Calculated properties

[DFT-PBEsol] cubic Mg2Ge, using the Mg2Si cell parameters: lowest zone-centre optic mode frequency (negative when imaginary) = 223.4 cm⁻¹
[PBE+D3(BJ)] SnSeS (P1, #1), (001) in-plane biaxial strain of +0.5%: m_h* (harmonic average over directions) = 0.580 mₑ, elastic strain energy = 0.445 meV/atom, average in-plane stress (tensile positive) = 0.627 GPa
[DFT-PBE] Rh3Pb2S2 (R-3m, #166): magnetic moment per atom = 0.0 μB per atom
[vdW-DF2] ordered GaTe0.5Se0.5, sheet (remark: doubtful): electron affinity = 3.7 eV
[r²SCAN linear response] FeRh3 (Pm-3m, #221), transition: Curie: θ_CW (linear response) = 522 K
[DFT-PBEsol] Cs2FI (R-3m), at 1.5 GPa: calculated VBM–CBM gap = 3.7 eV
[r²SCAN+U] Na2NiO3 (C2/m), species: O2: reaction energy for O2 evolution = 1.73 eV per molecule, mass of O2 liberated in step 1 per unit mass of starting material = 5.2 %
[DFT-PBE] YScAl2N4 (Cmmm, #65) (remark: doubtful): mean clamped-ion dielectric constant = 9.412, zero-frequency electronic refractive index (directional average) = 3.068
[PBE-D4] Mg-MOF-74 with Ni substituted at 1 of the six metal sites and Cl on the linker rings: PH3 binding strength = 107 kJ mol⁻¹, CO2 binding strength = 50.9 kJ mol⁻¹, ρ_calc = 1.21 g/cm3, pore limiting diameter = 8.0 Å
[DFT-HSE06] KAgF2 (Fd-3m): calculated E_g (direct) = 3.76 eV
[r²SCAN+U+rVV10] TlMnCrCl6 (F-43m, #216): calculated E_g (direct) = 1.58 eV
[DFT (LDA)] rock-salt ZnO (Fm-3m, #225), external pressure of 6 GPa: effective mass of electrons = 0.20 mₑ; vs lab value: ZnO (wurtzite, P63mc) at ambient pressure: electron mass = 0.24 m_e
[DFT-HSE06] RbSrTiNbO6 (Pm): magnetic moment per atom = 0.0 μB per atom
[DFT-r2SCAN] TaNiP (Pnma, #62): magnetic moment per atom = 0.0 μB per atom
[DFT-PBE] InAuAgSn (P3m1, #156), using the InAuPdSn cell parameters: density of states within about 0.2 eV of the Fermi energy = 0.318 states/eV per atom, mean magnitude of the group velocity on the Fermi surface = 10.79 10⁵ m/s
[DFT-PBEsol] ordered AlSb0.75As0.25 (P-43m, #215): calculated VBM–CBM gap = 0.7 eV
[DFT-PBE] Re3P (Cmcm): crystal density = 17.35 g/cm3, energy above the convex hull of competing phases = 149 meV/atom, energy of cohesion = 6.83 eV atom⁻¹, total density of states (TDOS) at E_F = 0.57 per eV per atom
[DFT-r2SCAN] KHS (P4/nmm, #129): calculated VBM–CBM gap = 3.8 eV
[DFT-HSE06] Mg2MnH7 (Fmm2): calculated E_g (direct) = 3.87 eV
[DFT-PBEsol] L12 MgAg3 (Pm-3m, #221), (001) in-plane biaxial strain of -2.4% (remark: doubtful: the k-mesh, or the interpolation on it, may be too coarse): crystal density = 8.620 g/cm3, longest Ag–neighbour distance in the first coordination sphere = 2.904 Å, strain component in the direction normal to (001) = 3.706 %
[MACE-MPA-0 (machine-learned potential)] α-Sn (Fd-3m), +1.5% biaxial strain in the (001) plane: lowest zone-centre optic mode frequency (negative when imaginary) = 153.2 cm⁻¹
[r²SCAN with independent particles and HSE06's gap, at 589 nm] LuGaF6 (R-3, #148), gap: HSE06, wavelength: 589, thickness: 500: n at 589 nm (for ħω < direct E_g) = 1.43, birefringence at 589 nm (if below the direct band gap) = 0.001
[DFT-PBE] ZrNb2MoN4 (Cm), +3% biaxial strain in the (100) plane, other dimensions held: density of states within about 0.2 eV of the Fermi energy = 0.382 states/eV per atom, elastic strain energy = 34.72 meV/atom, average in-plane stress (tensile positive) = 15.17 GPa
[DFT-r2SCAN] ScVMoCrC4 (P3m1, #156), spin-restricted: rigidity modulus = 152 GPa, tensile modulus = 388 GPa
[DFT-HSE06] HfTeO5 (P-1, #2): calculated E_g (direct) = 4.52 eV
[DFT-HSE06] ordered Sc0.5In0.5N (P3m1, #156), (0001) in-plane biaxial strain of +2.4%: calculated VBM–CBM gap = 2.2 eV
[rev-vdW-DF2] Ra2Cu3O4Br2 (I4/mmm): crystal density = 5.95 g/cm3, energy above the convex hull of competing phases = 9 meV/atom, total density of states (TDOS) at E_F = 0.25 per eV per atom
[DFT-PBEsol] Ti2CuIn (I4/mmm): ΔE_f = -0.1 eV atom⁻¹
[DFT-PBEsol] B2 IrAl, external pressure of 8 GPa: average volume per atom = 13 Å³ per atom
[r²SCAN+rVV10] CsGdS4 (P4/nbm, #125): largest local moment = 6.99 Bohr magnetons, saturation magnetization = 0.00 T, energy by which FM order is favored over the best competing order = -4 meV per magnetic atom
[DFT-PBEsol] zinc-blende CdTe (F-43m, #216), (001) in-plane biaxial strain of -0.5%: crystal density = 5.820 g/cm3, nearest-neighbor distance averaged over all atoms = 2.812 Å, minimum first-shell distance around Cd = 2.812 Å, longest Cd–neighbour distance in the first coordination sphere = 2.812 Å, strain component in the direction normal to (001) = 0.678 %; vs lab value: unstrained CdTe (zincblende, F-43m): density = 5.87 g/cm³
[DFT-HSE06] NaBeAs (P63/mmc, #194): calculated VBM–CBM gap = 2.0 eV